DFT results

Compound & Space group & Theory & γ$_{el}$ [mJ/(mol K²)] \\
\hline
Ni-Ag-Sn compound NiAgSn$_6$ & R$\bar{3}$ & PBEsol+DMFT & 7.960 \\